Computed values

Formula & Symmetry & Method & Energy above the convex hull [meV per atom] & Cohesive energy of the solid [eV atom⁻¹] & ρ$_{calc}$ [g/cm3] \\
\hline
C26H24Cl2N8NiO10S2 & P-1 & r2SCAN+rVV10 & 486 & 4.70 & 1.79 \\